Computed values

rhombohedral Y₂CH [R-3m, No. 166] by DFT-PBEsol => magnetic moment per atom 0.00 μB/atom
monoclinic MgTiF₅ [C2/c, No. 15] by DFT-HSE06 => calculated minimum direct energy gap 3.61 eV
tetragonal Ba₂MnNbO₆ [I4/mmm, No. 139], T = 600 K by r2SCAN+U => cubic anharmonic force as a percentage of the harmonic force at classical thermal displacements 21, four-phonon share of heat-carrying phonon scattering in per cent 14, Wigner coherence term as a percentage of total κL 16
tetragonal MgFeSb [P4/nmm, No. 129] by DFT-r2SCAN => formation enthalpy -0.17 eV/atom
monoclinic CaCuF₅ [P2₁/c, No. 14] by DFT-r2SCAN => copper 3d occupation number per atom 8.6, Cu 3d-band center vs. VBM (occupied states) -3.34 eV, fluorine 2p occupation number per atom 5.7, F 2p-band center vs. VBM (occupied states) -1.93 eV
Ta₂Si (101) on MgO (100) by r2SCAN+rVV10 => shortest nearest-neighbor distance across the interface 2.14 Å, interface dipole Δ 2.10 eV
In₀.₁₈₇₅Ga₀.₈₁₂₅As₀.₂₅Sb₀.₇₅–AlSb heterointerface, strained to GaSb (001) by HSE06+SOC => conduction band discontinuity ΔEc (positive if higher in AlSb) 0.785 eV, valence band discontinuity ΔEv (positive if higher in In₀.₁₈₇₅Ga₀.₈₁₂₅As₀.₂₅Sb₀.₇₅) 0.358 eV, calculated band gap Eg of In₀.₁₈₇₅Ga₀.₈₁₂₅As₀.₂₅Sb₀.₇₅ 0.313 eV, calculated band gap Eg of AlSb 1.46 eV
tetragonal HfPdCu [P4/nmm, No. 129] by PET-OMat-S (machine-learned potential) => lowest zone-center optical phonon frequency (negative if imaginary) 68.80 cm⁻¹
double perovskite Sr₂InTaO₆, La_Sr, defect formation energy minimized over growth conditions by r2SCAN with HSE06 band edges => formation energy in the +1 charge state with the Fermi level at the valence band maximum -3.44 eV, formation energy in the 0 charge state with the Fermi level at the valence band maximum 1.53 eV, formation energy in the -1 charge state with the Fermi level at the valence band maximum 7.08 eV
B2 MnNi [Pm-3m] by DFT-r2SCAN => maximum magnetic moment on an individual atom 3.78 Bohr magnetons, volume magnetization μ0M 2.25 T, magnitude of the spin polarisation P at the Fermi energy 40 %, energy by which FM order is favored over the best competing order 139 meV per magnetic atom
BaTeS2O8 [C2/m] by DFT-r2SCAN => sulfur 3p occupation number per atom 1.2, S 3p-band center vs. VBM (occupied states) -7.95 eV, oxygen 2p occupation number per atom 4.8, O 2p-band center vs. VBM (occupied states) -4.76 eV
YSc5Ni6 [Cmmm] by DFT-r2SCAN => yttrium 4d occupation number per atom 2.5, band center ε_4d − EF of occupied Y states -2.40 eV, scandium 3d occupation number per atom 1.9, band center ε_3d − EF of occupied Sc states -2.16 eV, nickel 3d occupation number per atom 8.9, band center ε_3d − EF of occupied Ni states -2.05 eV
orthorhombic ordered Cd₀.₅Zn₀.₅S [Pmc2₁, No. 26] by DFT-r2SCAN => mean atoms-in-molecules (AIM) charge on Cd 0.94 e, mean atoms-in-molecules (AIM) charge on Zn 0.97 e, mean atoms-in-molecules (AIM) charge on S -0.96 e
Sc3Ir2Ag [P4/mmm] by DFT-r2SCAN (remark: metallic, and in good metals electrons carry most of the heat) => B/G ratio 2.21, speed of longitudinal sound waves 4.61 km s⁻¹, shear sound velocity 2.45 km s⁻¹, vm 2.74 km s⁻¹, TD 313 K, minimum lattice thermal conductivity 0.78 W/mK
orthorhombic MgHg₂Se₃ [Imm2, No. 44], electrons by HSE06+SOC => Seebeck coefficient S at T = 600 K and doping concentration 1e+18 cm⁻³ -285 μV K⁻¹, Seebeck coefficient S at T = 600 K and doping concentration 1e+19 cm⁻³ -120 μV K⁻¹
Cu2CdSnSe3S [Cm], interstitial H by r2SCAN with HSE06 band edges => (+1/0) defect level above the top of the valence band 0.73 eV, (+1/0) defect level below the bottom of the conduction band 0.01 eV